Computed values

According to r2SCAN meta-GGA, Rb4PbO4 [P-1] has a dimensionless Fröhlich coupling strength for electrons of 3.22, a binding energy of the electron polaron of 112 meV, a polaron effective mass m*_p (electron) of 1.0 m0 and a ⟨ħω_LO⟩ of 33 meV. At the r2SCAN+rVV10 and r2SCAN level, BiSbTeSe2 [No. 160] shows a dimensionless Fröhlich coupling strength for electrons of 0.422, a binding energy of the electron polaron of 7.6 meV, a polaron effective mass m*_p (electron) of 0.23 m0, a Fröhlich coupling constant α for holes of 0.571, a hole polaron stabilization energy of 10 meV and an effective mass of the hole polaron of 0.43 m0. According to r2SCAN meta-GGA, BaLaAlO4 [No. 19] has a dimensionless Fröhlich coupling strength for electrons of 5.94 and a ⟨ħω_LO⟩ of 54 meV. At the r2SCAN meta-GGA level, CaMgSnO4 [No. 74] shows a dimensionless Fröhlich coupling strength for electrons of 1.57, a binding energy of the electron polaron of 116 meV, a polaron effective mass m*_p (electron) of 0.48 m0, a Fröhlich coupling constant α for holes of 4.24, a hole polaron stabilization energy of 328 meV and a ⟨ħω_LO⟩ of 72 meV. According to r2SCAN meta-GGA, Na2Mg(SO4)2·4H2O [No. 14] has a dimensionless Fröhlich coupling strength for electrons of 3.19, a binding energy of the electron polaron of 199 meV, a polaron effective mass m*_p (electron) of 1.0 m0 and a ⟨ħω_LO⟩ of 59 meV. According to r2SCAN meta-GGA, KTb2CuS4 [Cmcm] has a dimensionless Fröhlich coupling strength for electrons of 1.87, a binding energy of the electron polaron of 61 meV, a polaron effective mass m*_p (electron) of 1.0 m0, a Fröhlich coupling constant α for holes of 2.08, a hole polaron stabilization energy of 69 meV and an effective mass of the hole polaron of 1.4 m0. At the r2SCAN meta-GGA level, O3-NaRhO2 shows a dimensionless Fröhlich coupling strength for electrons of 1.01, a binding energy of the electron polaron of 64 meV, a polaron effective mass m*_p (electron) of 1.1 m0, a Fröhlich coupling constant α for holes of 2.32, a hole polaron stabilization energy of 149 meV and an effective mass of the hole polaron of 6.6 m0. At the r2SCAN meta-GGA level, Li3Ba2TaN4 [No. 15] shows a dimensionless Fröhlich coupling strength for electrons of 2.62, a binding energy of the electron polaron of 113 meV, a polaron effective mass m*_p (electron) of 1.8 m0, a Fröhlich coupling constant α for holes of 4.10, a hole polaron stabilization energy of 184 meV and a ⟨ħω_LO⟩ of 42 meV. According to r2SCAN meta-GGA, maricite-type AgMgVO4 has a dimensionless Fröhlich coupling strength for electrons of 4.02, a binding energy of the electron polaron of 181 meV, a polaron effective mass m*_p (electron) of 4.5 m0, a Fröhlich coupling constant α for holes of 6.28 and a ⟨ħω_LO⟩ of 42 meV. At the r2SCAN meta-GGA level, Rb2Ca2Si3O9 [Pc] shows a dimensionless Fröhlich coupling strength for electrons of 3.46, a binding energy of the electron polaron of 162 meV, a polaron effective mass m*_p (electron) of 1.1 m0 and a ⟨ħω_LO⟩ of 45 meV. At the r2SCAN+rVV10 and r2SCAN level, Cs4CdSb2Cl12 [R-3m] shows a dimensionless Fröhlich coupling strength for electrons of 3.27, a binding energy of the electron polaron of 79 meV, a polaron effective mass m*_p (electron) of 1.0 m0, a Fröhlich coupling constant α for holes of 5.73 and a ⟨ħω_LO⟩ of 23 meV. According to r2SCAN+rVV10 and r2SCAN, PtS2 [No. 166] has a dimensionless Fröhlich coupling strength for electrons of 0.077, a binding energy of the electron polaron of 3.2 meV, a polaron effective mass m*_p (electron) of 0.51 m0, a Fröhlich coupling constant α for holes of 0.115, a hole polaron stabilization energy of 4.7 meV and an effective mass of the hole polaron of 1.0 m0.